Simulation summary

Formula, Symmetry, System, Functional, Remark, Result, experiment
palladium triphosphide, No. 204, -, DFT-r2SCAN, -, "lowest principal value of ρe-ph at room temperature from the r2SCAN functional 92.11 μΩ cm; resistivity anisotropy ρ_max/ρ_min (r2SCAN) 1.00; phonon-limited resistivity at 77 K from the Ziman formula (r2SCAN) 7.99 μΩ cm; r2SCAN relative temperature coefficient of the electron-phonon resistivity, d(ln ρ)/dT, at room temperature 0.426 % per K; electron transport lifetime τtr at room temperature (Drude model, r2SCAN) 8.3 fs; plasma energy ħω_p (r2SCAN) 2.53 eV", -
Sn2AuPt9, No. 123, -, DFT-r2SCAN, -, average partial charge on platinum by Bader partitioning -0.29 e; average partial charge on gold by Bader partitioning 0.03 e; average partial charge on tin by Bader partitioning 1.27 e, -
O1-nickel(IV) oxide, -, hole carriers, HSE06+SOC, -, maximum S²σ/τ at room temperature 29 ×10¹⁰ W/(m K² s); maximum S²σ/τ at 600 K 56 ×10¹⁰ W/(m K² s); maximum S²σ/τ at 900 K 76 ×10¹⁰ W/(m K² s), -
magnesium orthotellurate, No. 148, "magnesium vacancy defect, in the growth that favours it most", r2SCAN with HSE06 band edges, -, ΔEf(q = +2) with the Fermi energy at the VBM 2.46 eV; ΔEf(q = +1) with the Fermi energy at the VBM 3.42 eV; ΔEf(q = -1) with the Fermi energy at the VBM 5.59 eV; ΔEf(q = -2) with the Fermi energy at the VBM 8.05 eV, -
Al6CoSi2, No. 189, -, DFT-r2SCAN, -, optical absorption per unit volume of a small spherical particle in water between 400 and 700 nm 6.2 μm²/μm³; optical absorption per unit volume of a small spherical particle in water between 700 and 1350 nm 3.0 μm²/μm³, -
Ga3Ni4Ge, No. 146, "neutral germanium-on-nickel antisite (next to 6 Ga, 1 Ge and 6 Ni), 32-atom cell, from the pure elements", r2SCAN+rVV10, -, formation energy 3.06 eV, -
RhRu3, No. 194, "platinum substituting for ruthenium, 1 in 18", r2SCAN+rVV10, -, energy of substitution 0.12 eV, -
GaZnSc4, No. 11, -, DFT-r2SCAN, -, plasma frequency ωp 2.04 eV; Fermi-surface rms average of vF 2.06 ×10⁵ m/s; ρ·λ 26.1 ×10⁻¹⁶ Ω m²; lowest plasma frequency ωp 1.78 eV; highest plasma frequency ωp in any direction 2.25 eV; ρ × λ (best axis) 22.1 ×10⁻¹⁶ Ω m², -
trizinc diarsenate, No. 14, -, DFT-r2SCAN, -, stiffness coefficient c11 183 GPa; stiffness coefficient c12 79.8 GPa; stiffness coefficient c13 60.1 GPa; stiffness coefficient c22 99.9 GPa; stiffness coefficient c23 44.4 GPa; stiffness coefficient c33 85.3 GPa, -
PtNa2Se2, No. 36, -, DFT-r2SCAN, -, spontaneous polarization 6.0 μC cm⁻²; ferroelectric switching barrier (upper bound) 3.6 meV/atom; potential-well depth of the polar phase (upper limit) 3.6 meV/atom; intrinsic coercive field Ec (upper bound) 6.7 MV/cm; total-energy difference E(nonpolar reference) − E(polar) 3.6 meV/atom, -
zirconium trialuminide, No. 166, -, DFT-r2SCAN, -, cell length a 5.785 angstrom; unit-cell edge length c 7.046 angstrom; calculated density 4.200 g/cm^3; mean nearest-neighbour (NN) spacing 2.882 angstrom; average distance d_avg from Zr to the 12 nearest atoms 2.887 angstrom, ZrAl3 (I4/mmm): density = 4.098 g/cm³ (X-ray density)
MgHg2Se3, Imm2, -, AMSET (on r2SCAN's bands), -, electron mobility μn in the solar cell 516.8 cm2/V·s; hole mobility in the cell 16.0 cm2/V·s, -
Pu(HF2)F3, C2/c, -, r2SCAN+rVV10, -, H–F nearest-neighbor distance 1.13 angstrom; Pu–F nearest-neighbor distance 2.04 angstrom, -
amorphous Zr42Ta30Ca20Mg8 (at.%), -, -, DFT-r2SCAN, a learned potential made the glass, mass density (ρ) 6.784 g/cm^3; average CN 12.093; mean bond distance 3.249 angstrom; energy of formation 0.276 eV per atom, -
ScPd on InAlAs2(110), -, -, r2SCAN with HSE06 band edges, this method failed its lab check, Schottky barrier Φn 0.29 eV; Schottky barrier Φp 1.07 eV, -
Li5Pt, P-62m, -, TPSS, -, mean atomic volume 15.4 Å³ per atom, -
ordered Hf0.875Zr0.125O2, No. 119, conduction-band electrons, r2SCAN+SOC, -, thermoelectric power at 600 K and a carrier density of 1e+18 cm⁻³ -700 uV/K; thermoelectric power at 600 K and a carrier density of 1e+19 cm⁻³ -502 uV/K; thermoelectric power at 600 K and a carrier density of 1e+20 cm⁻³ -308 uV/K; thermoelectric power at 600 K and a carrier density of 1e+21 cm⁻³ -131 uV/K, -
CdPb5SeTe5, No. 156, -, GFN1-xTB (tight binding), -, mean atomic volume 29.3 Å³ per atom, -
Pd4TiLa2Sb3, No. 115, -, DFT-r2SCAN, -, net magnetic moment μ 0.12 Bohr magnetons per atom, -
Rb2AsOF5, No. 107, -, DFT-HSE06, -, calculated E_gap 5.50 eV, -
Re(0001) on Hf-ended SrHfO3(010) (orthorhombic perovskite structure), -, -, r2SCAN+rVV10, this method failed a lab check: a work of adhesion's change between two substrates, ideal work of separation (W_sep) 1.57 J m-2; Wad (capped at 2γ_metal) 1.57 J m-2; Young's contact angle 121 deg, -
CuAt, No. 216, (211) facet, r2SCAN+rVV10, perhaps lowered by a distortion, specific surface energy 0.27 J m-2, -
silicon ditelluride, No. 194, -, BEEF-vdW, -, formation enthalpy 0.31 eV per atom, -
HgCu2GeSeS3, No. 8, "selenium vacancy defect, in the growth that favours it most", r2SCAN with HSE06 band edges, -, midgap formation energy 0.97 eV, -